First-principles data

1T-vanadium(IV) sulfide (space group P-3m1) (under 4.5 GPa) was studied in r²SCAN+D3(BJ), where its relative volume variation equals -7.455 %.
a (010)-oriented KLaO4Si surface (space group Pnma) was studied in r²SCAN, where its surface formation energy equals 0.66 J/m².
Ag on Ge's site in amorphous GeO2 (mean over sites, Fermi level at the valence band's top, against fcc Ag and Ge) was studied in r²SCAN (remark: the same calculation in HSE06 failed its lab check; a learned potential made the glass), where its formation energy for q = -1 equals 8.80 eV and its formation energy for q = -2 equals 11.76 eV.
MnPd10 (space group C2/m) was studied in r²SCAN, where its saturation magnetization equals 0.55 T and its spin polarization ratio at the Fermi level equals -56 %.
Within r²SCAN, a (110)-oriented O7Sc2Ti2 surface (space group Fd-3m) (remark: perhaps lowered by a distortion) is found to have a surface formation energy of 1.01 J/m².
Within HSE, TlCeNbO5 (space group C2/c) is found to have a calculated minimum direct energy gap of 3.50 eV, a calculated band gap including spin-orbit coupling of 3.34 eV and a calculated minimum direct band gap with spin-orbit coupling of 3.38 eV.
Within r²SCAN+U, Ba3O5V (space group P4/ncc) is found to have a magnetic moment of 0.00 μB per atom.
Within r²SCAN, Ca6MgSr3 (space group P21/m) is found to have a Drude plasma frequency of 2.69 eV, a vF,rms of 3.19 ×10⁵ m/s, a resistivity–mean free path product (ρλ) of 23.3 ×10⁻¹⁶ Ω m², a minimum unscreened plasma frequency of 2.49 eV, an ωp,max of 2.82 eV and an electrical resistivity times electron mean free path (ρ·λ) for transport along the best axis of 21.1 ×10⁻¹⁶ Ω m².
Within r²SCAN, HfNi2ZnSb2 (space group I-42d) is found to have a mean Hf Bader volume of 14.5 Å^3, a mean Ni Bader volume of 14.8 Å^3, a mean Zn Bader volume of 13.9 Å^3 and a mean Sb Bader volume of 25.1 Å^3.
Within r²SCAN, Hf2Ir5GaB2 (space group P4/mbm) is found to have a mean Bader charge on hafnium atoms of 1.96 e, a mean Bader charge on iridium atoms of -0.91 e, a mean Bader charge on gallium atoms of 0.67 e and a mean Bader charge on boron atoms of -0.02 e.
monostrontium ruthenate (SrRuO3) (space group I4/mcm) (-1% axial strain in the [001] direction) was studied in GGA-PBEsol (remark: without LO-TO splitting), where its ω_max(Γ) equals 699 cm⁻¹.
HfN4Zr2 (space group Cmcm) was studied in r²SCAN, where its electron effective mass equals 0.43 m_e.
Within r²SCAN+U and HSE06, F6SnVZn (space group P-31c) is found to have a largest ωLO among the polar modes of 481 cm⁻¹.
Within r²SCAN, Ca2NiCuP2 (space group P-6m2) (remark: metallic, and in good metals electrons carry most of the heat) is found to have a Pugh's ratio B/G of 1.69, a longitudinal sound velocity of 6.20 km/s, a shear-wave speed cs of 3.57 km/s, a mean sound velocity vm of 3.96 km/s, a Debye characteristic temperature of 450 K and a theoretical minimum κL of 1.1 W/m·K.
A Va_O^{0} center in Mo2O4Zn (space group Fd-3m) (O-rich chemical potentials) was studied in r²SCAN+U, where its change in total magnetic moment equals 0.0 μB.
MgHgTe2 (space group I-42d) was studied in HSE06+SOC, where its intrinsic thermopower at 900 K equals -477 μV K⁻¹.